Within r2SCAN meta-GGA, La2Mg4PdPt (Amm2, no. 38) is found to have a mean Bader charge (La) of 1.20 e, a mean Bader charge (Mg) of 0.98 e, a mean Bader charge (Pd) of -3.02 e and a mean Bader charge (Pt) of -3.30 e. MgVB4 (Immm) was studied in r2SCAN meta-GGA, where its mean Bader charge (Mg) equals 1.68 e, its mean Bader charge (V) equals 1.32 e and its mean Bader charge (B) equals -0.75 e. Ca4Zn3Ga5 (Pm, no. 6) was studied in r2SCAN meta-GGA, where its mean Bader charge (Ca) equals 1.35 e, its mean Bader charge (Zn) equals -0.52 e and its mean Bader charge (Ga) equals -0.76 e. Within r²SCAN+rVV10, Tl3IBr4 (Pmmn, no. 59) is found to have a mean Bader charge (Tl) of 0.68 e, a mean Bader charge (I) of 0.15 e and a mean Bader charge (Br) of -0.55 e. Within r²SCAN+U, AgNi2GaF8 (Cmmm, no. 65) is found to have a mean Bader charge (Ag) of 0.80 e, a mean Bader charge (Ni) of 1.52 e, a mean Bader charge (Ga) of 2.21 e and a mean Bader charge (F) of -0.76 e. Within r2SCAN meta-GGA, Na2In2ZrS6 (C2/m, no. 12) is found to have a mean Bader charge (Na) of 0.87 e, a mean Bader charge (In) of 1.46 e, a mean Bader charge (Zr) of 2.27 e and a mean Bader charge (S) of -1.16 e. Within r2SCAN meta-GGA, YIrGa4 (Pmma) is found to have a mean Bader charge (Y) of 1.64 e, a mean Bader charge (Ir) of -1.55 e and a mean Bader charge (Ga) of -0.02 e. ordered Rb0.5K0.5F (R-3m, no. 166) was studied in r2SCAN meta-GGA, where its mean Bader charge (Rb) equals 0.88 e, its mean Bader charge (K) equals 0.88 e and its mean Bader charge (F) equals -0.88 e. Y3Si (Pnma, no. 62) was studied in r2SCAN meta-GGA, where its mean Bader charge (Y) equals 0.88 e and its mean Bader charge (Si) equals -2.64 e. Within r2SCAN meta-GGA, Pt3Al (I4/mcm, no. 140) is found to have a mean Bader charge (Pt) of -0.74 e and a mean Bader charge (Al) of 2.21 e. Ba2InGeSe5 (Cmc2_1, no. 36) was studied in r²SCAN+rVV10, where its mean Bader charge (Ba) equals 1.45 e, its mean Bader charge (In) equals 1.11 e, its mean Bader charge (Ge) equals 0.81 e and its mean Bader charge (Se) equals -0.96 e. Within r2SCAN meta-GGA, Au6In3Al (P21/m) is found to have a mean Bader charge (Au) of -0.71 e, a mean Bader charge (In) of 0.77 e and a mean Bader charge (Al) of 1.93 e. Within r2SCAN meta-GGA, Y2ScGa (P4/mmm, no. 123) is found to have a mean Bader charge (Y) of 1.04 e and a mean Bader charge (Ga) of -1.78 e. Within r2SCAN meta-GGA, BaZnSi2 (Pnma) is found to have a mean Bader charge (Ba) of 1.19 e, a mean Bader charge (Zn) of 0.10 e and a mean Bader charge (Si) of -0.64 e. Na4BeBr6 (Cc, no. 9) was studied in r²SCAN+rVV10, where its mean Bader charge (Na) equals 0.87 e, its mean Bader charge (Be) equals 1.69 e and its mean Bader charge (Br) equals -0.86 e. NbPd3Se4 (P-43m, no. 215) was studied in r²SCAN+rVV10, where its mean Bader charge (Pd) equals 0.01 e, its mean Bader charge (Nb) equals 1.52 e and its mean Bader charge (Se) equals -0.39 e. PbSbO(PO4) (P-1, no. 2) was studied in r2SCAN meta-GGA, where its mean Bader charge (Pb) equals 1.51 e, its mean Bader charge (Sb) equals 2.03 e, its mean Bader charge (P) equals 3.86 e and its mean Bader charge (O) equals -1.48 e. Within r2SCAN meta-GGA, SrCu10In (Pmmm, no. 47) is found to have a mean Bader charge (Sr) of 1.34 e, a mean Bader charge (Cu) of -0.19 e and a mean Bader charge (In) of 0.52 e. Within r2SCAN meta-GGA, Ba2In2Sn2As (C2/m) is found to have a mean Bader charge (Ba) of 1.25 e, a mean Bader charge (In) of 0.13 e, a mean Bader charge (Sn) of -0.67 e and a mean Bader charge (As) of -1.42 e. Within r2SCAN meta-GGA, K6InSn2 (R-3m, no. 166) is found to have a mean Bader charge (K) of 0.68 e, a mean Bader charge (In) of -0.75 e and a mean Bader charge (Sn) of -1.65 e. CaI2·4H2O (P2_1/c, no. 14) was studied in r²SCAN+rVV10, where its mean Bader charge (Ca) equals 1.64 e, its mean Bader charge (O) equals -1.25 e, its mean Bader charge (H) equals 0.60 e and its mean Bader charge (I) equals -0.70 e. wurtzite-stannite Cu2HgGeS4 (Pmn2_1, no. 31) was studied in r2SCAN meta-GGA, where its mean Bader charge (Cu) equals 0.55 e, its mean Bader charge (Hg) equals 0.59 e, its mean Bader charge (Ge) equals 1.35 e and its mean Bader charge (S) equals -0.76 e. Within r2SCAN meta-GGA, Y3Pd3Al8 (Immm, no. 71) is found to have a mean Bader charge (Y) of 1.61 e, a mean Bader charge (Pd) of -2.30 e and a mean Bader charge (Al) of 0.26 e. Within r2SCAN meta-GGA, Zn2Ga5Al2 (Ima2, no. 46) is found to have a mean Bader charge (Zn) of -0.11 e, a mean Bader charge (Ga) of -0.30 e and a mean Bader charge (Al) of 0.85 e. Within r2SCAN meta-GGA, SrLa3V4O16 (P-4m2, no. 115) is found to have a mean Bader charge (Sr) of 1.67 e, a mean Bader charge (La) of 2.26 e, a mean Bader charge (V) of 2.26 e and a mean Bader charge (O) of -1.09 e. Within r²SCAN+U, NaPb2NpBr8 (P2/m) is found to have a mean Bader charge (Na) of 0.89 e, a mean Bader charge (Pb) of 1.23 e, a mean Bader charge (Np) of 2.01 e and a mean Bader charge (Br) of -0.67 e. Within r²SCAN+rVV10, Ba3GeCl2 (Immm, no. 71) is found to have a mean Bader charge (Ba) of 1.30 e, a mean Bader charge (Ge) of -2.09 e and a mean Bader charge (Cl) of -0.91 e. Within r²SCAN+rVV10, Sr3CeS7 (Imm2, no. 44) is found to have a mean Bader charge (Sr) of 1.54 e, a mean Bader charge (Ce) of 1.95 e and a mean Bader charge (S) of -0.94 e. Sc3Pt5 (Cmmm, no. 65) was studied in r2SCAN meta-GGA, where its mean Bader charge (Sc) equals 1.69 e and its mean Bader charge (Pt) equals -1.01 e. ErPdP (Pnma, no. 62) was studied in r2SCAN meta-GGA, where its mean Bader charge (Er) equals 1.67 e, its mean Bader charge (Pd) equals -0.49 e and its mean Bader charge (P) equals -1.18 e. Within r2SCAN meta-GGA, Zr2Co5B4 (Fmmm) is found to have a mean Bader charge (Zr) of 1.74 e, a mean Bader charge (Co) of -0.32 e and a mean Bader charge (B) of -0.47 e. Within r2SCAN meta-GGA, CaIr2Zn5 (Immm, no. 71) is found to have a mean Bader charge (Ca) of 1.44 e, a mean Bader charge (Ir) of -1.38 e and a mean Bader charge (Zn) of 0.26 e.